DFT results

According to r²SCAN+U shifted to the HSE06 gap, NiMn3Cr2P6O24 (P1) has a computed energy difference ΔE (absorption onset minus band gap) of 0.13 eV, a lowest photon energy with direct absorption coefficient α_dir ≥ 10 μm⁻¹ of 2.80 eV, an absorption coefficient at 589 nm from direct transitions of 0.80 per μm and a theoretical maximum power conversion efficiency of a 0.5 μm thick solar cell from direct absorption of 18.3 %.
According to r²SCAN+U shifted to the HSE06 gap, MoScMg2O6 (P1) has a computed energy difference ΔE (absorption onset minus band gap) of 0.09 eV, a lowest photon energy with direct absorption coefficient α_dir ≥ 10 μm⁻¹ of 3.98 eV, an absorption coefficient at 589 nm from direct transitions of 5.0 per μm and a theoretical maximum power conversion efficiency of a 0.5 μm thick solar cell from direct absorption of 14.5 %.
According to r²SCAN shifted to the HSE06 gap, Ba2AgPuO6 (I4/m) has a computed energy difference ΔE (absorption onset minus band gap) of 0.01 eV, a lowest photon energy with direct absorption coefficient α_dir ≥ 10 μm⁻¹ of 2.53 eV, an absorption coefficient at 589 nm from direct transitions of 0.00 per μm and a theoretical maximum power conversion efficiency of a 0.5 μm thick solar cell from direct absorption of 17.9 %.
At the r²SCAN shifted to the HSE06 gap + SOC level, SnPbI4 (C2/m) shows a computed energy difference ΔE (absorption onset minus band gap) of 0.10 eV, a lowest photon energy with direct absorption coefficient α_dir ≥ 10 μm⁻¹ of 2.65 eV, an absorption coefficient at 589 nm from direct transitions of 1.1 per μm and a theoretical maximum power conversion efficiency of a 0.5 μm thick solar cell from direct absorption of 19.6 %.